{"formula": "monoclinic NbS2 (niobium disulfide)", "sg": "Cm, No. 8", "xc": "HSE06+D3(BJ)", "conventional cell volume (6 atoms) [Å³]": 108.4}
{"formula": "hexagonal AlTa3O9 (aluminum tantalum oxide)", "sg": "P-6c2, No. 188", "xc": "DFT (r2SCAN)", "conventional cell volume (26 atoms) [Å³]": 505.4}
{"formula": "hexagonal La-Ru-Sn compound La5RuSn3", "sg": "P6_3/mcm, No. 193", "xc": "DFT (r2SCAN)", "conventional cell volume [Å³]": 571.3, "number of formula units Z": 2}
{"formula": "orthorhombic Sr-Pt-In compound Sr2Pt2In", "sg": "Immm, No. 71", "xc": "DFT (r2SCAN)", "conventional cell volume (Z = 2) [Å³]": 252.2, "volume per atom [Å³]": 25.22}
{"formula": "tetragonal Ba-Ga-Al compound BaGaAl", "sg": "P4/nmm, No. 129", "xc": "HISS", "conventional cell volume (Z = 2) [Å³]": 167.2}
{"formula": "tetragonal SrCaCr2O8 (strontium calcium chromium oxide)", "sg": "I-4m2, No. 119", "xc": "DFT (r2SCAN)", "conventional cell volume (24 atoms) [Å³]": 349.2}
{"formula": "AsClF6", "sg": "P1", "xc": "rev-vdW-DF2", "conventional cell volume (8 atoms) [Å³]": 136.1, "volume per atom [Å³]": 17.01}
{"formula": "MnNi5", "sg": "P-62m", "xc": "MEAM (force field)", "conventional cell volume [Å³]": 67.24, "number of atoms in the cell": 6}
{"formula": "trigonal YAgZn2Te4 (yttrium silver zinc telluride)", "sg": "P3m1, No. 156", "xc": "r2SCAN+rVV10", "conventional cell volume (Z = 1) [Å³]": 237.8}
{"formula": "α-lithium nitride", "xc": "AM05", "conventional cell volume (Z = 1) [Å³]": 44.18, "volume per atom [Å³]": 11.05}
{"formula": "tetragonal Sr-Ca-La-Rh compound SrCaLa2Rh", "sg": "P4/mmm, No. 123", "xc": "r2SCAN+SOC", "conventional cell volume [Å³]": 189.8, "number of formula units Z": 1}
{"formula": "tetragonal Ge5Sn", "sg": "I-4m2, No. 119", "xc": "r2SCAN+D3(BJ)", "conventional cell volume (Z = 2) [Å³]": 293.4}